Calculated properties

Cu2GeS2Se (Imm2) | HSE06 | volume of the conventional unit cell (Z = 2) 236.4 Å³
15R-ZnS | PBEsol | volume of the conventional unit cell (hexagonal axes) 576.7 Å³ | number of atoms in the cell 30
ScHfRuFe (F-43m) | PBEsol | volume of the conventional unit cell (16 atoms) 247.1 Å³
NiCu₂Al (I4/mmm) | EAM (force field) (remark: doubtful: it relaxed to a cell whose proportions differ from the given one's by over 8%) | volume of the conventional unit cell (8 atoms) 103.3 Å³